At the DFT-r2SCAN level, SrSnSi (C2/m) shows a maximum ρλ over the transport axes of 141 ×10⁻¹⁶ Ω m².